{"formula": "SnLi3", "sg": "P63/mmc", "xc": "DFT-r2SCAN", "net magnetic moment [μB per formula unit]": 0.00}
{"formula": "B2 RhSm", "xc": "PBEsol+SOC", "remark": "other calculations of this phase find no net moment", "magnetic moment [μB per formula unit]": 5.38}
{"formula": "Ga2SrAs2", "sg": "R-3m", "xc": "DFT-r2SCAN", "M_tot per f.u. [μ_B]": 0.00}
{"formula": "PdAlO4", "sg": "I41md", "xc": "DFT-r2SCAN", "magnetic moment [μB per formula unit]": 1.00}
{"formula": "VN4", "sg": "P-1", "xc": "DFT-PBEsol", "remark": "not the ground state", "total spin moment [μB/formula unit]": 1.38}
{"formula": "Bi4SnCa4", "sg": "R3m", "xc": "DFT-r2SCAN", "total magnetic moment [μB/formula unit]": 0.00}
{"formula": "AgLiSiS3", "sg": "Cc", "xc": "DFT-HSE06", "magnetic moment per formula unit [μB]": 0.00}
{"formula": "Cu4NpSi2", "sg": "Cmmm", "xc": "DFT-r2SCAN", "net magnetic moment [μB per formula unit]": 0.00}
{"formula": "LaY2IrO7", "sg": "Cmcm", "xc": "AM05", "remark": "another spin order may be lower", "total spin moment [μB/formula unit]": 2.00}
{"formula": "InZn4Se5", "sg": "R3m", "xc": "r2SCAN+rVV10", "total spin moment per formula unit [μB]": 0.00}
{"formula": "BeK2Rb2As2", "sg": "R-3m", "xc": "DFT-r2SCAN", "total magnetic moment per formula unit [μB]": 0.00}
{"formula": "Mg2V4B9", "sg": "R-3m", "xc": "DFT-r2SCAN", "magnetic moment per formula unit [μB]": 0.00}